Computed values

r2SCAN meta-GGA predicts that tetragonal Ba<sub>3</sub>Cu<sub>3</sub>Sc<sub>4</sub>O<sub>12</sub> in I4/mcm, no. 140 has a single-axis rms displacement u<sub>rms</sub> (Ba, 0 K) of 0.039 Å, a single-axis rms displacement u<sub>rms</sub> (Cu, 0 K) of 0.040 Å, a single-axis rms displacement u<sub>rms</sub> (Sc, 0 K) of 0.039 Å and a single-axis rms displacement u<sub>rms</sub> (O, 0 K) of 0.060 Å.
r2SCAN meta-GGA predicts that trigonal LaHfTaO<sub>6</sub> in P-31c, no. 163 has a single-axis rms displacement u<sub>rms</sub> (La, 0 K) of 0.036 Å, a single-axis rms displacement u<sub>rms</sub> (Hf, 0 K) of 0.030 Å, a single-axis rms displacement u<sub>rms</sub> (Ta, 0 K) of 0.029 Å and a single-axis rms displacement u<sub>rms</sub> (O, 0 K) of 0.057 Å.
r2SCAN+rVV10 predicts that cubic CePtBi in F-43m, no. 216 has a single-axis rms displacement u<sub>rms</sub> (Ce, 0 K) of 0.033 Å, a single-axis rms displacement u<sub>rms</sub> (Pt, 0 K) of 0.036 Å and a single-axis rms displacement u<sub>rms</sub> (Bi, 0 K) of 0.031 Å.
r2SCAN meta-GGA predicts that orthorhombic TbMgNi in Cmcm, no. 63 has a single-axis rms displacement u<sub>rms</sub> (Tb, 0 K) of 0.036 Å, a single-axis rms displacement u<sub>rms</sub> (Mg, 0 K) of 0.065 Å and a single-axis rms displacement u<sub>rms</sub> (Ni, 0 K) of 0.049 Å.
r2SCAN meta-GGA gives tetragonal Hf<sub>2</sub>Pd<sub>2</sub>GaSb in I-42d, no. 122 a single-axis rms displacement u<sub>rms</sub> (Hf, 0 K) of 0.030 Å, a single-axis rms displacement u<sub>rms</sub> (Pd, 0 K) of 0.034 Å, a single-axis rms displacement u<sub>rms</sub> (Ga, 0 K) of 0.041 Å and a single-axis rms displacement u<sub>rms</sub> (Sb, 0 K) of 0.033 Å.
r2SCAN meta-GGA gives pyrite-type CoSe<sub>2</sub> a single-axis rms displacement u<sub>rms</sub> (Co, 0 K) of 0.040 Å and a single-axis rms displacement u<sub>rms</sub> (Se, 0 K) of 0.038 Å.
r2SCAN meta-GGA gives Cu[B(OH)4]Cl in P4/n a single-axis rms displacement u<sub>rms</sub> (Cu, 0 K) of 0.045 Å, a single-axis rms displacement u<sub>rms</sub> (H, 0 K) of 0.137 Å, a single-axis rms displacement u<sub>rms</sub> (B, 0 K) of 0.055 Å, a single-axis rms displacement u<sub>rms</sub> (O, 0 K) of 0.060 Å and a single-axis rms displacement u<sub>rms</sub> (Cl, 0 K) of 0.063 Å.
r2SCAN meta-GGA predicts that monoclinic SmCuS<sub>2</sub> in P2<sub>1</sub>/c, no. 14 has a single-axis rms displacement u<sub>rms</sub> (Sm, 0 K) of 0.035 Å, a single-axis rms displacement u<sub>rms</sub> (Cu, 0 K) of 0.053 Å and a single-axis rms displacement u<sub>rms</sub> (S, 0 K) of 0.049 Å.
r2SCAN meta-GGA gives AgZnInF6 in P-31c a single-axis rms displacement u<sub>rms</sub> (Ag, 0 K) of 0.048 Å, a single-axis rms displacement u<sub>rms</sub> (Zn, 0 K) of 0.048 Å, a single-axis rms displacement u<sub>rms</sub> (In, 0 K) of 0.041 Å and a single-axis rms displacement u<sub>rms</sub> (F, 0 K) of 0.069 Å.
r2SCAN meta-GGA predicts that MgSiO3 post-perovskite in Cmcm has a single-axis rms displacement u<sub>rms</sub> (Mg, 0 K) of 0.053 Å, a single-axis rms displacement u<sub>rms</sub> (Si, 0 K) of 0.038 Å and a single-axis rms displacement u<sub>rms</sub> (O, 0 K) of 0.047 Å.
r2SCAN meta-GGA gives monoclinic SrCa<sub>5</sub>O<sub>6</sub> in C2/m, no. 12 a single-axis rms displacement u<sub>rms</sub> (Sr, 0 K) of 0.037 Å, a single-axis rms displacement u<sub>rms</sub> (Ca, 0 K) of 0.045 Å and a single-axis rms displacement u<sub>rms</sub> (O, 0 K) of 0.058 Å.
r2SCAN+U predicts that triclinic Tb<sub>2</sub>Co(SO<sub>4</sub>)<sub>2</sub>(TeO<sub>3</sub>)<sub>2</sub> in P-1, no. 2 has a single-axis rms displacement u<sub>rms</sub> (Tb, 0 K) of 0.032 Å, a single-axis rms displacement u<sub>rms</sub> (Co, 0 K) of 0.041 Å, a single-axis rms displacement u<sub>rms</sub> (Te, 0 K) of 0.034 Å, a single-axis rms displacement u<sub>rms</sub> (S, 0 K) of 0.042 Å and a single-axis rms displacement u<sub>rms</sub> (O, 0 K) of 0.061 Å.
r2SCAN meta-GGA gives orthorhombic SmCoGe<sub>2</sub> in Cmcm, no. 63 a single-axis rms displacement u<sub>rms</sub> (Sm, 0 K) of 0.034 Å, a single-axis rms displacement u<sub>rms</sub> (Co, 0 K) of 0.042 Å and a single-axis rms displacement u<sub>rms</sub> (Ge, 0 K) of 0.041 Å.
r2SCAN+rVV10 gives trigonal ZnGeSe<sub>2</sub> in P3m1, no. 156 a single-axis rms displacement u<sub>rms</sub> (Zn, 0 K) of 0.049 Å, a single-axis rms displacement u<sub>rms</sub> (Ge, 0 K) of 0.049 Å and a single-axis rms displacement u<sub>rms</sub> (Se, 0 K) of 0.044 Å.
r2SCAN meta-GGA predicts that monoclinic Cr<sub>5</sub>SnSe<sub>8</sub> in Cm, no. 8 has a single-axis rms displacement u<sub>rms</sub> (Cr, 0 K) of 0.044 Å, a single-axis rms displacement u<sub>rms</sub> (Sn, 0 K) of 0.064 Å and a single-axis rms displacement u<sub>rms</sub> (Se, 0 K) of 0.042 Å.
r2SCAN meta-GGA gives rhombohedral Li(O<sub>2</sub>)<sub>4</sub> in R-3m, no. 166 a single-axis rms displacement u<sub>rms</sub> (Li, 0 K) of 0.102 Å and a single-axis rms displacement u<sub>rms</sub> (O, 0 K) of 0.084 Å.